With r2SCAN, we obtain for La$_{3}$TiAl$_{8}$ (space group R3m) a hull distance of 102 meV per atom, a cohesive energy of 4.19 eV per atom, a DOS(E$_{F}$) of 0.49 per eV per atom, a band value of the electronic specific heat coefficient of 13.9 mJ/(mol K²) and a D$_{calc}$ of 4.47 g/cm^3.
With r2SCAN, we obtain for Co$_{3}$Ni$_{2}$Ga$_{3}$ (space group Pm) a hull distance of 52 meV per atom, a cohesive energy of 4.21 eV per atom, a DOS(E$_{F}$) of 0.46 per eV per atom, a band value of the electronic specific heat coefficient of 8.72 mJ/(mol K²) and a D$_{calc}$ of 8.88 g/cm^3.
Calculations on AgScCr$_{2}$O$_{7}$ (space group C2) with r²SCAN+U yield a hull distance of 79 meV per atom, a DOS(E$_{F}$) of 0.04 per eV per atom, a band value of the electronic specific heat coefficient of 1.1 mJ/(mol K²) and a D$_{calc}$ of 4.14 g/cm^3.
With r2SCAN, we obtain for SrMnAs2 (space group P4/nmm) a hull distance of 35 meV per atom, a cohesive energy of 3.60 eV per atom, a DOS(E$_{F}$) of 0.17 per eV per atom, a band value of the electronic specific heat coefficient of 1.60 mJ/(mol K²) and a D$_{calc}$ of 5.24 g/cm^3.
With r2SCAN, we obtain for ZrTi$_{2}$Ni$_{2}$Pd$_{2}$As$_{4}$ (space group Pm) a hull distance of 40 meV per atom, a cohesive energy of 4.78 eV per atom, a DOS(E$_{F}$) of 0.14 per eV per atom, a band value of the electronic specific heat coefficient of 3.7 mJ/(mol K²) and a D$_{calc}$ of 7.61 g/cm^3.
With r2SCAN, we obtain for MgRhCuGa (space group Pmmm) a hull distance of 106 meV per atom, a cohesive energy of 3.87 eV per atom, a DOS(E$_{F}$) of 0.45 per eV per atom, a band value of the electronic specific heat coefficient of 4.28 mJ/(mol K²) and a D$_{calc}$ of 7.78 g/cm^3.
With r²SCAN+rVV10, we obtain for NiFeSe$_{4}$ (space group C2/m) a hull distance of 55 meV per atom, a cohesive energy of 3.73 eV per atom, a DOS(E$_{F}$) of 0.47 per eV per atom, a band value of the electronic specific heat coefficient of 6.66 mJ/(mol K²) and a D$_{calc}$ of 6.40 g/cm^3.
Calculations on Mg$_{3}$Au$_{2}$Zn$_{2}$P$_{4}$ (space group P$\bar{3}$m1) with r2SCAN yield a hull distance of 151 meV per atom, a cohesive energy of 2.96 eV per atom, a DOS(E$_{F}$) of 0.11 per eV per atom, a band value of the electronic specific heat coefficient of 2.8 mJ/(mol K²), a D$_{calc}$ of 6.02 g/cm^3 and a formation enthalpy with spin-orbit coupling of -0.381 eV per atom.
With r2SCAN, we obtain for Co$_{2}$NiZnN (space group P4/mmm) a hull distance of 16 meV per atom, a cohesive energy of 4.16 eV per atom, a DOS(E$_{F}$) of 0.40 per eV per atom, a band value of the electronic specific heat coefficient of 4.70 mJ/(mol K²) and a D$_{calc}$ of 8.17 g/cm^3.
Calculations on Sr$_{2}$YPt$_{4}$In$_{3}$ (space group P$\bar{4}$m2) with r2SCAN yield a hull distance of 92 meV per atom, a cohesive energy of 4.63 eV per atom, a DOS(E$_{F}$) of 0.51 per eV per atom, a band value of the electronic specific heat coefficient of 12.0 mJ/(mol K²), a D$_{calc}$ of 9.53 g/cm^3 and a formation enthalpy with spin-orbit coupling of -0.835 eV per atom.
Calculations on marcasite-type cobalt diantimonide (CoSb2) with r2SCAN yield a hull distance of 46 meV per atom, a cohesive energy of 3.35 eV per atom, a DOS(E$_{F}$) of 0.28 per eV per atom, a band value of the electronic specific heat coefficient of 2.01 mJ/(mol K²), a D$_{calc}$ of 8.32 g/cm^3 and a formation enthalpy with spin-orbit coupling of -0.079 eV per atom. In experiments on CoSb2 (P21/c), the density is 8.34 g/cm³ (300 K) and the formation enthalpy is -54 kJ/mol, or -0.187 eV/atom (298 K).
Calculations on CoAuTe4 (space group C2/m) with r²SCAN+rVV10 yield a hull distance of 22 meV per atom, a cohesive energy of 3.25 eV per atom, a DOS(E$_{F}$) of 0.35 per eV per atom, a band value of the electronic specific heat coefficient of 4.92 mJ/(mol K²), a D$_{calc}$ of 8.68 g/cm^3 and a formation enthalpy with spin-orbit coupling of -0.105 eV per atom.